DFT results

With HSE, we obtain for Au2SrSiTe3Se in P1 a volume of the conventional unit cell (Z = 1) of 254.2 Å³ and a volume per atom of 31.78 Å³.

Calculations on rock salt VO with BLYP yield a volume of the conventional unit cell (8 atoms) of 80.00 Å³ and a volume per atom of 10.00 Å³.

With GFN1-xTB (tight binding), we obtain for AlGaAs2 in Pmc21 a volume of the conventional unit cell of 182.4 Å³ and a number of formula units Z of 2.

Calculations on BiGa2I in P3m1 with rVV10 yield a volume of the conventional unit cell of 588.4 Å³ and a number of formula units Z of 4.

With r2SCAN+rVV10, we obtain for GaCd2AgTe4 in I-42m a volume of the conventional unit cell of 517.4 Å³ and a number of formula units Z of 2.

With GGA-PBE, we obtain for AgTi in C2/m a volume of the conventional unit cell (Z = 4) of 138.0 Å³ and a volume per atom of 17.25 Å³.

With OFR2, we obtain for ZnHgCd2Se4 in Pmm2 a volume of the conventional unit cell of 214.5 Å³ and a number of atoms in the cell of 8.

Calculations on Zn2Ag2CaBa in P-3m1 with r²SCAN yield a volume of the conventional unit cell of 152.9 Å³ and a number of formula units Z of 1.

Calculations on GeSi3 in P-4m2 with SevenNet-l3i5 (machine-learned potential) yield a volume of the conventional unit cell (4 atoms) of 84.76 Å³ and a volume per atom of 21.19 Å³.

Calculations on WReS3Se in P3m1 with r2SCAN+D3(BJ) yield a volume of the conventional unit cell of 223.3 Å³ and a number of formula units Z of 2.

Calculations on ordered Al0.75Ga0.25P in Cm with GGA-PBEsol yield a volume of the conventional unit cell (16 atoms) of 326.1 Å³.

Calculations on Rb2GeCl5F in I4mm with r2SCAN+rVV10 yield a volume of the conventional unit cell (Z = 2) of 458.1 Å³.

Calculations on Pt8Ni in I4/mmm with r²SCAN yield a volume of the conventional unit cell of 268.6 Å³, a number of formula units Z of 2 and a volume per atom of 14.92 Å³.

Calculations on Yb4SO3 in Pm-3m with MACE-MPA-0 (machine-learned potential) yield a volume of the conventional unit cell of 126.3 Å³ and a number of formula units Z of 1.

With optB86b-vdW, we obtain for RbSc(SeO3)2 in P63mc a volume of the conventional unit cell of 327.8 Å³ and a number of atoms in the cell of 20.

Calculations on Mo2S3Se in P3m1 with GFN1-xTB (tight binding) (remark: doubtful: it relaxed to a cell whose proportions differ from the given one's by over 8%) yield a volume of the conventional unit cell of 110.7 Å³ and a number of formula units Z of 1.

With GGA-PBEsol, we obtain for rock-salt CsCl in Fm-3m a volume of the conventional unit cell (Z = 4) of 327.0 Å³.

Calculations on VAgF7 in P2_1/m with r2SCAN+U yield a volume of the conventional unit cell of 274.1 Å³ and a number of atoms in the cell of 18.

Calculations on VPbGe2O7 in Ama2 with PBE+U yield a volume of the conventional unit cell (44 atoms) of 645.5 Å³ and a volume per atom of 14.67 Å³.

With N12, we obtain for Pb2Ge2STe3 in R3m a volume of the conventional unit cell (hexagonal axes) of 692.0 Å³ and a number of formula units Z of 3.

Calculations on Ge5Si3 in P-43m with optB86b-vdW yield a volume of the conventional unit cell of 179.2 Å³ and a number of formula units Z of 1.

Calculations on CaZrMn2Co2 in Imm2 with r²SCAN (remark: doubtful: it relaxed to a cell whose proportions differ from the given one's by over 8%) yield a volume of the conventional unit cell (12 atoms) of 197.0 Å³ and a volume per atom of 16.41 Å³.

Calculations on HfTi2Cr2N5 in R3m with GGA-PBEsol yield a volume of the conventional unit cell (hexagonal axes, Z = 3) of 281.0 Å³ and a volume per atom of 9.366 Å³.

Calculations on NiPtFe in P3m1 with EAM (force field) yield a volume of the conventional unit cell (Z = 1) of 36.40 Å³.

Calculations on FeMo2B2 in Immm with r²SCAN yield a volume of the conventional unit cell of 103.6 Å³ and a number of atoms in the cell of 10.

Calculations on ZnLa2Ca in Immm with r²SCAN yield a volume of the conventional unit cell (Z = 2) of 252.2 Å³ and a volume per atom of 31.52 Å³.

With r²SCAN, we obtain for Mg15ScLi2Ge9 in F222 a volume of the conventional unit cell of 2312 Å³ and a number of formula units Z of 4.

With r²SCAN, we obtain for Cu2AuHg5 in I4/mmm a volume of the conventional unit cell (Z = 2) of 302.7 Å³ and a volume per atom of 18.92 Å³.

Calculations on Sn3Hf3N8 in R3 with GGA-PBEsol yield a volume of the conventional unit cell (hexagonal axes) of 635.3 Å³ and a number of atoms in the cell of 42.

With r2SCAN+rVV10, we obtain for NdLi3OSe2 in P4/nmm a volume of the conventional unit cell of 247.7 Å³, a number of formula units Z of 2 and a volume per atom of 17.69 Å³.

Calculations on MgSr2TeO6 in R-3 with r²SCAN yield a volume of the conventional unit cell (hexagonal axes, Z = 3) of 373.5 Å³.

With PBE+D3(BJ), we obtain for In2TeSe in R3m a volume of the conventional unit cell (hexagonal axes) of 382.6 Å³ and a number of formula units Z of 3.